Simulation summary

crystal, space group, case, theory, result
Y3FeO6, Cmc21, at 300 K, r²SCAN+U, lattice contribution to the thermal conductivity 5.3 W/(m·K); lattice thermal conductivity without isotope scattering 5.3 W/(m·K); lattice contribution to the thermal conductivity with 100 nm grains 3.6 W/(m·K); lattice thermal diffusivity αL 2.2 mm²/s; volumetric specific heat at constant volume 2.47 MJ/(m³ K); heat-capacity-weighted phonon–phonon linewidth in per cent of frequency 1.9
CsPSeS2, Immm, at 300 K, r²SCAN+rVV10, lattice contribution to the thermal conductivity 0.73 W/(m·K); lattice thermal conductivity without isotope scattering 0.74 W/(m·K); lattice contribution to the thermal conductivity with 100 nm grains 0.63 W/(m·K); lattice thermal diffusivity αL 0.60 mm²/s; volumetric specific heat at constant volume 1.22 MJ/(m³ K); heat-capacity-weighted phonon–phonon linewidth in per cent of frequency 4.5
Ba3CaSn2, Ibam, at 600 K, r2SCAN, lattice contribution to the thermal conductivity 0.51 W/(m·K); lattice thermal conductivity without isotope scattering 0.52 W/(m·K); lattice contribution to the thermal conductivity with 100 nm grains 0.44 W/(m·K); lattice thermal diffusivity αL 0.54 mm²/s; volumetric specific heat at constant volume 0.96 MJ/(m³ K); heat-capacity-weighted phonon–phonon linewidth in per cent of frequency 6.2
TiAl3Mg2S8, R-3m, temp. 300 K, r2SCAN, lattice contribution to the thermal conductivity 7.4 W/(m·K); lattice thermal conductivity without isotope scattering 7.5 W/(m·K); lattice contribution to the thermal conductivity with 100 nm grains 4.6 W/(m·K); lattice thermal diffusivity αL 4.0 mm²/s; volumetric specific heat at constant volume 1.88 MJ/(m³ K); heat-capacity-weighted phonon–phonon linewidth in per cent of frequency 1.8
PtSi3As2, P1, at 600 K, r2SCAN, κL along a 11 W/(m·K); LTC along the b-axis 12 W/(m·K); lattice thermal conductivity along the c axis 11 W/(m·K)
AcOCl, P4/nmm, temp. 600 K, r2SCAN, lattice contribution to the thermal conductivity 2.6 W/(m·K); lattice thermal conductivity without isotope scattering 2.6 W/(m·K); lattice contribution to the thermal conductivity with 100 nm grains 2.2 W/(m·K); lattice thermal diffusivity αL 1.4 mm²/s; volumetric specific heat at constant volume 1.87 MJ/(m³ K); heat-capacity-weighted phonon–phonon linewidth in per cent of frequency 3.6
Mn3TeO6, R-3, temp. 600 K, r²SCAN+U, lattice contribution to the thermal conductivity 2.1 W/(m·K); lattice thermal conductivity without isotope scattering 2.1 W/(m·K); lattice contribution to the thermal conductivity with 100 nm grains 1.9 W/(m·K); lattice thermal diffusivity αL 0.66 mm²/s; volumetric specific heat at constant volume 3.17 MJ/(m³ K); heat-capacity-weighted phonon–phonon linewidth in per cent of frequency 7.0
MoWS4, P-6m2, temp. 600 K, r²SCAN+rVV10, lattice contribution to the thermal conductivity 46 W/(m·K); lattice thermal conductivity without isotope scattering 51 W/(m·K); lattice contribution to the thermal conductivity with 100 nm grains 21 W/(m·K); lattice thermal diffusivity αL 21 mm²/s; volumetric specific heat at constant volume 2.19 MJ/(m³ K); heat-capacity-weighted phonon–phonon linewidth in per cent of frequency 0.39
ThCu2Ba2Se5, C2/m, temp. 300 K, r²SCAN+rVV10, lattice contribution to the thermal conductivity 1.8 W/(m·K); lattice thermal conductivity without isotope scattering 1.9 W/(m·K); lattice contribution to the thermal conductivity with 100 nm grains 1.4 W/(m·K); lattice thermal diffusivity αL 1.2 mm²/s; volumetric specific heat at constant volume 1.53 MJ/(m³ K); heat-capacity-weighted phonon–phonon linewidth in per cent of frequency 2.6
IrRuF6, R-3, temp. 300 K, r2SCAN, lattice contribution to the thermal conductivity 18 W/(m·K); lattice thermal conductivity without isotope scattering 18 W/(m·K); lattice contribution to the thermal conductivity with 100 nm grains 11 W/(m·K); lattice thermal diffusivity αL 6.7 mm²/s; volumetric specific heat at constant volume 2.74 MJ/(m³ K); heat-capacity-weighted phonon–phonon linewidth in per cent of frequency 1.9
RhSbS4, C2/m, temp. 300 K, r²SCAN+rVV10, κL along a 3.7 W/(m·K); LTC along the b-axis 41 W/(m·K); lattice thermal conductivity along the c axis 36 W/(m·K)
CrSbO5, C2/c, at 300 K, r²SCAN+U, κL along a 9.0 W/(m·K); LTC along the b-axis 7.1 W/(m·K); lattice thermal conductivity along the c axis 12 W/(m·K)
VAg3Se3S, R3m, temp. 300 K, r²SCAN+rVV10, κL along a 1.0 W/(m·K); LTC along the b-axis 1.0 W/(m·K); lattice thermal conductivity along the c axis 1.4 W/(m·K)
CrV(PO4)2F2, P-1, at 300 K, r²SCAN+U, κL along a 9.8 W/(m·K); LTC along the b-axis 7.8 W/(m·K); lattice thermal conductivity along the c axis 11 W/(m·K)
normal spinel SnMg2O4, -, temp. 300 K, r2SCAN, lattice contribution to the thermal conductivity 28 W/(m·K); lattice thermal conductivity without isotope scattering 29 W/(m·K); lattice contribution to the thermal conductivity with 100 nm grains 13 W/(m·K); lattice thermal diffusivity αL 10 mm²/s; volumetric specific heat at constant volume 2.73 MJ/(m³ K); heat-capacity-weighted phonon–phonon linewidth in per cent of frequency 1.1
andalusite (Al2SiO5), -, temp. 600 K, r2SCAN, lattice contribution to the thermal conductivity 6.0 W/(m·K); lattice thermal conductivity without isotope scattering 6.0 W/(m·K); lattice contribution to the thermal conductivity with 100 nm grains 4.6 W/(m·K); lattice thermal diffusivity αL 1.8 mm²/s; volumetric specific heat at constant volume 3.33 MJ/(m³ K); heat-capacity-weighted phonon–phonon linewidth in per cent of frequency 3.8